| crystal | space group | method | formation energy [eV/atom] |
|---|---|---|---|
| In2IBr | Fm-3m | r2SCAN+rVV10 | -0.57 |
| HfRuPtSi2 | #119 | DFT (r2SCAN) | -0.83 |